{"compound": "potassium lithium magnesium telluride KLiMgTe₂", "space_group": "P3m1, no. 156", "method": "DFT (PBEsol)", "cell volume (Z = 1) [Å³]": 154.0, "volume per atom [Å³]": 30.81}
{"compound": "Sr₄Ca₂SnGeSe₈", "space_group": "C2/m, no. 12", "method": "DFT (PBEsol)", "unit cell volume [Å³]": 877.8, "number of formula units Z": 2}
{"compound": "zinc lead tin telluride ZnPb₂Sn₂Te₅", "space_group": "Cm, no. 8", "method": "DFT (PBEsol)", "unit-cell volume [Å³]": 639.7, "number of formula units Z": 2}
{"compound": "cesium magnesium cadmium arsenide Cs₂MgCdAs₂", "space_group": "P-4m2, no. 115", "method": "PET-MAD-S 1.6 (machine-learned potential)", "unit cell volume [Å³]": 187.5, "number of formula units Z": 1}
{"compound": "rhodium boride Rh₂B₃", "space_group": "P6₃/mmc, no. 194", "method": "r2SCAN meta-GGA", "volume of the conventional unit cell [Å³]": 97.45, "number of atoms in the cell": 10}
{"compound": "Ho(OH)S", "space_group": "P21/m", "method": "r2SCAN meta-GGA", "cell volume V (8 atoms) [Å³]": 121.4}
{"compound": "lanthanum chromium nitride LaCrN₃", "space_group": "C2/c, no. 15", "method": "r2SCAN meta-GGA", "cell volume V (Z = 8) [Å³]": 593.6, "volume per atom [Å³]": 14.84}
{"compound": "NaP", "space_group": "P4/mmm", "method": "MACE-MPA-0 (machine-learned potential)", "volume of the conventional unit cell (Z = 1) [Å³]": 36.77}
{"compound": "lanthanum palladium germanide LaPd₂Ge₂", "space_group": "I4/mmm, no. 139", "method": "r2SCAN meta-GGA", "cell volume [Å³]": 196.1, "number of atoms in the cell": 10}
{"compound": "yttrium phosphide YP", "space_group": "Fm-3m, no. 225", "method": "DFT (PBE)", "unit cell volume [Å³]": 182.4, "number of formula units Z": 4}
{"compound": "Ti-Co compound Ti₂Co", "space_group": "I4/mmm, no. 139", "method": "DFT (PBEsol)", "remark": "doubtful: it relaxed to a cell whose proportions differ from the given one's by over 8%", "volume of the conventional unit cell (Z = 2) [Å³]": 82.45, "volume per atom [Å³]": 13.74}
{"compound": "Ba₄SbCl₅", "space_group": "Immm, no. 71", "method": "PET-OMat-S (machine-learned potential)", "unit cell volume [Å³]": 786.5, "number of formula units Z": 2}